First-principles data

According to r²SCAN+U, CaGaNpCl6 in No. 163 has a mean Bader basin volume V_Bader of Ca of 13.2 Å3, a mean Bader basin volume V_Bader of Ga of 25.6 Å3, a mean Bader basin volume V_Bader of Np of 21.5 Å3 and a mean Bader basin volume V_Bader of Cl of 35.7 Å3.
At the r2SCAN meta-GGA level, NiAuGe2 in No. 164 shows a mean Bader basin volume V_Bader of Ni of 11.8 Å3, a mean Bader basin volume V_Bader of Au of 21.4 Å3 and a mean Bader basin volume V_Bader of Ge of 15.8 Å3.
At the r2SCAN meta-GGA level, LaIrAl3 in I4mm shows a mean Bader basin volume V_Bader of La of 22.1 Å3, a mean Bader basin volume V_Bader of Ir of 36.7 Å3 and a mean Bader basin volume V_Bader of Al of 14.1 Å3.
At the r2SCAN meta-GGA level, CrRhZnGa in F-43m shows a mean Bader basin volume V_Bader of Cr of 11.4 Å3, a mean Bader basin volume V_Bader of Rh of 18.2 Å3, a mean Bader basin volume V_Bader of Zn of 11.9 Å3 and a mean Bader basin volume V_Bader of Ga of 13.3 Å3.